DFT results

With DFT-LDA, we obtain for Ba2 Pb1 S3 (#164) (P3m1 ordered phase, 33% dissimilar pairs) (remark: doubtful: it includes the strain energy of another functional's geometry) an energy per atom referenced to the P-3m1-ordered phase with 33% unlike pairs of -0.056 meV/atom.